We ran MACE-MPA-0 (machine-learned potential) on Nb₂Ru (space group P3̄m1, #164) and found that its cell volume is 99.54 Å³ and its number of formula units Z is 2.
We ran HSE06 on scheelite LiGdF₄ and found that its cell volume is 300.5 Å³, its number of formula units Z is 4 and its volume per atom is 12.52 Å³.
We ran r2SCAN on BaSnGe (space group Pnma, #62) and found that its cell volume (24 atoms) is 831.6 Å³ and its volume per atom is 34.65 Å³.
We ran r2SCAN on Rb₄(O₂)₃ (space group P1, #1) and found that its cell volume (20 atoms) is 391.0 Å³.
When CaIrIn2 (space group Cmcm) is calculated with r2SCAN, the cell volume is 359.5 Å³, the number of atoms in the cell is 16 and the volume per atom is 22.47 Å³.
When Sn₃Ge₅ (space group Cm, #8) is calculated with PBEsol, the cell volume is 433.2 Å³ and the number of formula units Z is 2.
When NaSrZnF₆ (space group P312, #149) is calculated with r2SCAN, the cell volume (9 atoms) is 132.2 Å³.
We ran LDA on MgTi₂Mo (space group P4/mmm, #123) and found that its cell volume (Z = 1) is 67.27 Å³ and its volume per atom is 16.82 Å³.